{"formula": "TaMo2N3", "sg": "Amm2", "xc": "DFT (PBEsol)", "conventional cell volume [Å³]": 121.8, "number of formula units Z": 2, "volume per atom [Å³]": 10.15}
{"formula": "CdAs2", "sg": "Pna21", "xc": "rev-vdW-DF2", "conventional cell volume (Z = 4) [Å³]": 343.2}
{"formula": "IrNi2", "sg": "I4/mmm", "xc": "OFR2", "conventional cell volume [Å³]": 70.43, "number of atoms in the cell": 6, "volume per atom [Å³]": 11.74}
{"formula": "Tl2Hg4AlBr4Cl5", "sg": "P1", "xc": "HSEsol", "conventional cell volume (16 atoms) [Å³]": 526.6, "volume per atom [Å³]": 32.91}